Bi2CoSnO6 (P21/c, no. 14) by HSE06+D3 → magnetic moment 0.00 μB per formula unit
CaThN2 (I41/amd, no. 141) by r²SCAN+rVV10 → magnetic moment 0.00 μB per formula unit
Co2Pt2Ni (Imm2, no. 44) by TM (remark: another spin order may be lower) → magnetic moment 5.03 μB per formula unit
Na3InP2 (I-42d, no. 122) by DFT (r2SCAN) → magnetic moment 0.00 μB per formula unit
WNi14Zn (P4/mmm, no. 123) by DFT (r2SCAN) → magnetic moment 6.59 μB per formula unit
Y2BiO3Br3 (P21/m) by r²SCAN+rVV10 → magnetic moment 0.00 μB per formula unit
K2CoO2 (P21/c) by r²SCAN+U → magnetic moment 0.00 μB per formula unit
Co2Ir2C (P4/mmm, no. 123) by DFT (LDA) → magnetic moment 0.00 μB per formula unit
Th2Tc3Al (Cmcm, no. 63) by DFT (r2SCAN) → magnetic moment 0.00 μB per formula unit
Ti2Ga2N (P-3m1, no. 164) by r²SCAN+rVV10 → magnetic moment 0.00 μB per formula unit
MgAl2N2 (P63/mmc, no. 194) by DFT (r2SCAN) → magnetic moment 0.00 μB per formula unit
Lu3MnPd4 (Im-3m) by DFT (r2SCAN) → magnetic moment 0.00 μB per formula unit